DFT results

r2SCAN gives SrP3 (C2/m) a cell volume per atom of 22.3 Å³/atom. r²SCAN+D3(BJ)-ATM predicts that magnesium zinc tin arsenide (MgZnSn2As4) (I-4) (+1% isotropic strain within the (100) plane) has a cell volume per atom of 26.4 Å³/atom. r²SCAN+rVV10 predicts that PtRh2S4 (C2/m) has a ρ_calc of 7.69 g cm⁻³, a signed distance to the hull of all other phases (positive above) of 113 meV atom⁻¹, an E_coh per atom of 4.79 eV/atom and an electronic DOS g(EF) of 0.28 per eV per atom. r2SCAN gives CaCuGe2 (Cmcm) a ⟨V_Bader⟩(Ca) of 13.9 Å3, a ⟨V_Bader⟩(Cu) of 16.0 Å3 and a ⟨V_Bader⟩(Ge) of 23.1 Å3. r2SCAN predicts that the Ca-Zn-In compound CaZn2In (Fm-3m) has a spectral position of the reflectivity minimum of 440 nm and a reflectance at the dip of 58 %. r2SCAN gives iron cobalt boride (FeCoB2) (P2_1/m) an elastic shear modulus of 158 GPa, a Young's modulus E of 396 GPa, a transverse contraction ratio of 0.26, a ρ_calc of 7.24 g cm⁻³, an incompressibility K of 270 GPa and a universal elastic anisotropy index of 0.24. r2SCAN gives the Fe-Pd compound Fe3Pd5 (Cmmm) a dω/dP of the highest-frequency phonon of 2.9 cm-1/GPa, a mode Grüneisen parameter γ(ω_max) of 2.23, a minimum mode Grüneisen parameter for frequencies at or above 50 cm-1 of 1.8 and a bulk modulus B of 179 GPa. GFN1-xTB (tight binding) gives Ga3AlSbAs3 (Amm2) a lowest zone-center optical phonon frequency (negative if imaginary) of 23.48 1/cm. r2SCAN predicts that calcium magnesium fluoride (Ca4MgF10) (I4/m) has a computed minimum direct energy gap of 7.93 eV. r²SCAN+rVV10 shifted to the HSE06 gap predicts that strontium cerium zirconium phosphide (Sr3Ce2ZrP6) (C2/m) has a refractive index at 589 nm in a direction 5° from the a axis of 3.32, a refractive index along the b axis at 589 nm of 3.36 and a refractive index at 589 nm approximately along c* of 3.04. r²SCAN+rVV10 predicts that Bi3AsTe3S3 (R3m) has a computed band gap of 0.25 eV. HSE06 predicts that MoNb5CN5 (P3m1) has a mean density of states in a window of roughly ±0.4 eV centred on EF of 0.192 states/eV per atom. r2SCAN gives terbium cobalt boride (TbCo12B6) (R-3m) (remark: 4f moments left out) a volume dependence of the magnetic moment, ∂ln m/∂ln V of 1.68 and an incompressibility K of 220 GPa. r2SCAN gives yttrium palladium antimonide (Y2PdSb2) (P6_3mc) a ρ_calc of 6.85 g cm⁻³, a signed distance to the hull of all other phases (positive above) of 48 meV atom⁻¹, an E_coh per atom of 4.74 eV/atom and an electronic DOS g(EF) of 0.08 per eV per atom. r2SCAN predicts that the (013) surface of TiNiGe (Pnma) (no spin) has an E_vac − EF of 4.45 eV. r²SCAN+U+rVV10 shifted to the HSE06 gap gives KNa2MnCl6 (P1) a n∞ of 1.74, an ε_inf of 3.02, a refractive index at 589 nm of 1.81, a long-wavelength birefringence of 0.166, a Δn at 589 nm of 0.282 and a direct-transition absorption onset at α = 1 × 10⁴ cm⁻¹ of 1.85 eV.